Computed values

r²SCAN+rVV10 predicts that ZnSi$_{7}$As$_{2}$ (space group I-4m2) has a formation energy of -0.08 eV/atom. r²SCAN+rVV10 predicts that BaSr$_{2}$PbBr$_{8}$ (barium strontium lead bromide) (space group Pmmm) has a formation energy of -2.08 eV/atom. r²SCAN+SOC gives the Mg-Y-Ir compound MgYIr$_{4}$ (space group F-43m) a formation energy of -0.62 eV/atom. r²SCAN+U gives MgCoGe$_{2}$O$_{6}$ (space group C2/c) a formation energy of -2.06 eV/atom. r2SCAN gives Na$_{3}$Eu(PO$_{4}$)$_{2}$ (space group C2/m) a formation energy of -2.64 eV/atom. r2SCAN gives wurtzite boron nitride a formation energy of -1.30 eV/atom. Measurements on it find a formation enthalpy of -262 kJ/mol (w-BN (wurtzitic), 298 K, derived from measured w-BN to h-BN transformation enthalpy, differential scanning calorimetry). PET-OMAD-S (machine-learned potential) predicts that Y$_{2}$AuCuGe$_{2}$ (yttrium gold copper germanide) (space group P3m1) has a formation energy of -0.82 eV/atom. r²SCAN+rVV10 predicts that In$_{4}$AsP$_{3}$ (space group Amm2) has a formation energy of -0.35 eV/atom.